Calculated properties

When AuAg2Sn (P-6m2) is calculated with GGA-PBEsol, the atomic volume is 18.8 Å³ per atom.
When RuBeSi (Fdd2) is calculated with GGA-PBE, the shear modulus of elasticity is 144.8 GPa and the Young's modulus of elasticity is 355 GPa.
We ran HSE on Sn2Te3I4 (P-3m1) and found that its calculated energy gap is 1.07 eV.
When Mn4AgAu (P4/mmm) is calculated with r²SCAN, the ρ is 9.27 g/cm^3, the cohesive energy is 3.39 eV per atom and the electronic DOS g(EF) is 0.25 per eV per atom.